Calculated properties

[DFT-PBEsol] anti-ThCr2Si2-type Gd2BiO2, +1% [001] uniaxial strain, lateral dimensions fixed: softest optical mode frequency at q = 0 (negative if unstable) = 55.15 1/cm
[DFT-r2SCAN] rhombohedral ordered PbSe0.8Te0.2 [R-3m], ε_biax = +2% in the (0001) plane, all other strains zero: softest optical mode frequency at q = 0 (negative if unstable) = -39.34 1/cm
[BLYP] K2CaMgAs2 [P-4m2]: softest optical mode frequency at q = 0 (negative if unstable) = 63.99 1/cm
[r²SCAN+D3(BJ)] hexagonal ordered Ti0.5Hf0.5S2 [P-6m2]: softest optical mode frequency at q = 0 (negative if unstable) = 24.90 1/cm
[PET-MAD-S 1.6 (machine-learned potential)] rhombohedral PbGe3 [R3m]: softest optical mode frequency at q = 0 (negative if unstable) = 27.57 1/cm
[PET-OMat-S (machine-learned potential)] trigonal In3AlAs2Bi2 [P3m1], in the unit cell of In3AlAs2Sb2: softest optical mode frequency at q = 0 (negative if unstable) = 14.22 1/cm
[PET-OMAD-S (machine-learned potential)] tetragonal AlTa4W5 [P4/mmm]: softest optical mode frequency at q = 0 (negative if unstable) = 44.16 1/cm
[HSE06+D3(BJ)] Ga2SeS [P3m1], +0.5% uniaxial strain along [1-100]: softest optical mode frequency at q = 0 (negative if unstable) = 24.37 1/cm
[DFT-PBEsol] rhombohedral Sr4In2Ga [R-3m]: softest optical mode frequency at q = 0 (negative if unstable) = 53.81 1/cm
[MACE-MPA-0 (machine-learned potential)] tetragonal Mn3FeNi2 [P4/mmm]: softest optical mode frequency at q = 0 (negative if unstable) = 132.2 1/cm
[PET-OMat-S (machine-learned potential)] orthorhombic W5Ru3 [Cmmm]: softest optical mode frequency at q = 0 (negative if unstable) = 92.60 1/cm
[DFT (LDA)] tetragonal Al2At3 [I41/amd], in the unit cell of Tl2At3: softest optical mode frequency at q = 0 (negative if unstable) = -66.73 1/cm
[PET-OMat-S (machine-learned potential)] rhombohedral Mg2NH [R-3m]: softest optical mode frequency at q = 0 (negative if unstable) = 283.3 1/cm
[PET-OMAD-S (machine-learned potential)] Ti2NbCN2 [Imm2]: softest optical mode frequency at q = 0 (negative if unstable) = 194.6 1/cm
[HISS] triclinic SrCuAgGeS3Se [P1] (remark: doubtful: this method may have relaxed the cell to another structure than the given one): softest optical mode frequency at q = 0 (negative if unstable) = 34.45 1/cm
[SevenNet-l3i5 (machine-learned potential)] monoclinic LuInNb2O8 [Cm]: softest optical mode frequency at q = 0 (negative if unstable) = 57.43 1/cm
[PET-OMAD-S (machine-learned potential)] triclinic AgGaCl3Br [P1]: softest optical mode frequency at q = 0 (negative if unstable) = 30.98 1/cm
[DFT (LDA)] cubic AuBiF6 [Fm-3m]: softest optical mode frequency at q = 0 (negative if unstable) = -46.27 1/cm
[DFT (LDA)] cubic silicon tetrafluoride [I-43m], P = 6 GPa: softest optical mode frequency at q = 0 (negative if unstable) = 212.0 1/cm
[DFT-PBEsol] tetragonal Li5PS [P4/mmm], +1.6% uniaxial strain parallel to [001]: softest optical mode frequency at q = 0 (negative if unstable) = 169.9 1/cm, direction-averaged optical dielectric constant = 5.815, direction-averaged n(0) = 2.412, birefringence n_∥ − n_⊥ relative to the optic axis = 0.000
[PET-OMat-S (machine-learned potential)] monoclinic TaVC [Cm]: softest optical mode frequency at q = 0 (negative if unstable) = 106.5 1/cm
[PET-OMAD-S (machine-learned potential)] CdZn4S3Te2 [R3m]: softest optical mode frequency at q = 0 (negative if unstable) = 24.16 1/cm
[AM05] tetragonal NiPt [P4/mmm], in the unit cell of RuPt: softest optical mode frequency at q = 0 (negative if unstable) = 118.8 1/cm
[vdW-DF-C09] hexagonal KLaPo2 [P63/mmc]: softest optical mode frequency at q = 0 (negative if unstable) = 23.93 1/cm